{"formula": "Ag2Au2In", "sg": "C2/c", "xc": "r2SCAN", "atomic volume [Å3/atom]": 18.2}
{"formula": "O7SbY3", "sg": "Cmcm", "case": "CB electrons", "xc": "r²SCAN + SOC", "thermoelectric power (TEP) at 900 K with doping of 1e+18 per cubic centimetre [uV/K]": -570, "thermoelectric power (TEP) at 900 K with doping of 1e+19 per cubic centimetre [uV/K]": -373, "thermoelectric power (TEP) at 900 K with doping of 1e+20 per cubic centimetre [uV/K]": -187, "thermoelectric power (TEP) at 900 K with doping of 1e+21 per cubic centimetre [uV/K]": -56}